DFT results

Within r²SCAN shifted to the HSE06 gap, K2H2Se [C2/c] is found to have a 589 nm refractive index for polarization 33° off the c-axis of 1.85, a refractive index at 589 nm for light polarized along b of 1.90 and a n(589 nm) at 54° from the a axis of 1.91.

largely disordered LuZn deposited on a-Al2O3, interfacial oxygen 2 nm⁻² was studied in r²SCAN with HSE06 band edges (remark: a learned potential made the glass; doubtful), where its EF − Ev at the interface equals 4.891 eV.